tetragonal LuTe [#129] was studied in CHGNet 0.3.0 (machine-learned potential) (remark: doubtful: it relaxed to a cell whose proportions differ from the given one's by over 8%), where its unit cell volume equals 110.3 Å³ and its number of atoms in the cell equals 4.
Within optPBE-vdW, tetragonal Zn₂SnPbSb₄ [#82] is found to have a unit cell volume (16 atoms) of 543.2 Å³.